Simulation summary

Mg3PdAu12 (#123) / r2SCAN / shortest Mg–Au distance 2.86 Å / dNN(Au–Au) 2.88 Å / shortest Pd–Au distance 2.88 Å
HgIn4P4S (R3m) / r²SCAN+rVV10 / shortest Hg–P distance 2.46 Å / shortest In–S distance 2.48 Å / shortest In–P distance 2.54 Å
TbMoO4Cl (#12) / r2SCAN / shortest Mo–O distance 1.74 Å / shortest Tb–O distance 2.30 Å / shortest Tb–Cl distance 2.72 Å
LaYMn4Si4 (P4/mmm) / r2SCAN / dNN(Si–Si) 2.39 Å / shortest Mn–Si distance 2.46 Å / shortest Y–Si distance 3.13 Å / shortest La–Si distance 3.16 Å
TaMo3 (#129) / r2SCAN / dNN(Mo–Mo) 2.72 Å / shortest Ta–Mo distance 2.79 Å
Cs2K4Cu2O5 (#12) / r2SCAN / shortest Cu–O distance 1.83 Å / shortest K–O distance 2.61 Å / shortest Cs–O distance 3.00 Å
LuCd2SbO6 (#146) / r2SCAN / shortest Sb–O distance 1.98 Å / shortest Lu–O distance 2.17 Å / shortest Cd–O distance 2.21 Å
La3Pt2Ge4 (#12) / r2SCAN / shortest Pt–Ge distance 2.46 Å / shortest La–Ge distance 3.23 Å
Na3Tm2BiTe6 (#12) / r²SCAN+rVV10 / shortest Tm–Te distance 3.05 Å / shortest Bi–Te distance 3.12 Å / shortest Na–Te distance 3.17 Å
Eu2(AsO4)(CO3) (#2) / r2SCAN / shortest C–O distance 1.28 Å / shortest As–O distance 1.67 Å / shortest Eu–O distance 2.42 Å
KTl2Cu2F7 (#139) / r²SCAN+U / shortest Cu–F distance 1.88 Å / shortest K–F distance 2.81 Å / shortest Tl–F distance 2.84 Å
Tl4Sc3US8 (#166) / r2SCAN / shortest Sc–S distance 2.62 Å / shortest U–S distance 2.75 Å / shortest Tl–S distance 3.15 Å
Sc2Ti2N3 (#12) / r2SCAN / shortest Ti–N distance 2.06 Å / shortest Sc–N distance 2.21 Å
Na2CuPdBr6 (P21/c) / r²SCAN+U+rVV10 / shortest Cu–Br distance 2.46 Å / shortest Pd–Br distance 2.52 Å / shortest Na–Br distance 2.94 Å
ordered LaPtSb0.5P0.5 (#156) / r2SCAN / shortest Pt–P distance 2.55 Å / shortest Pt–Sb distance 2.56 Å / shortest La–P distance 3.19 Å / shortest La–Pt distance 3.19 Å
Ba5SrAg4 (C2/m) / r2SCAN / shortest Sr–Ag distance 3.42 Å / shortest Ba–Ag distance 3.43 Å
Pb2AlUS6 (#14) / r2SCAN / shortest Al–S distance 2.43 Å / shortest U–S distance 2.61 Å / shortest Pb–S distance 2.90 Å
Ca3La3(BO3)5 (#186) / r2SCAN / shortest B–O distance 1.36 Å / shortest Ca–O distance 2.31 Å / shortest La–O distance 2.50 Å
TlY2CuTe4 (#63) / r²SCAN+rVV10 / shortest Cu–Te distance 2.62 Å / shortest Y–Te distance 3.02 Å / shortest Tl–Te distance 3.36 Å
Sc3Ni8Pt (#160) / r2SCAN / dNN(Ni–Ni) 2.37 Å / shortest Sc–Ni distance 2.69 Å / shortest Ni–Pt distance 2.74 Å
Ce2Ti2O7 (Fd-3m) / r²SCAN+U / shortest Ti–O distance 1.99 Å / shortest Ce–O distance 2.25 Å
Pd3SbAs (#12) / r2SCAN / shortest Pd–As distance 2.45 Å / shortest Pd–Sb distance 2.70 Å
SrSO4 (strontium sulfate) (#181) / r2SCAN / shortest S–O distance 1.48 Å / shortest Sr–O distance 2.54 Å
lammerite (copper(II) arsenate) (#14) / r2SCAN / shortest As–O distance 1.67 Å / shortest Cu–O distance 1.90 Å